DFT results

1. Y4C3 (space group I-43d), at a pressure of 1.5 GPa: TASK theoretical band gap 1.07 eV
2. MnNbB4 (space group Pbam): r²SCAN quadrupole coupling size (Mn) 20.5 MHz, highest NQR line (Mn) 6.16 MHz